Simulation summary

At the r2SCAN level, the interface between ErSi and InGaAs$_{2}$(001) shows an interface energy per unit area of -0.11 J/m2.
At the r2SCAN level, the interface between TiPdGe and 4H-SiC(000$\bar{1}$) shows an interface energy per unit area of 1.23 J/m2.